monoclinic MgSn2PbTe4 in P2/m, #10 by WC => volume of the unit cell 248.0 Å³, number of atoms in the cell 8, volume per atom 31.00 Å³
rhombohedral As3P in R-3m, #166 by r2SCAN+D3(BJ) => volume of the unit cell (hexagonal axes, 24 atoms) 492.0 Å³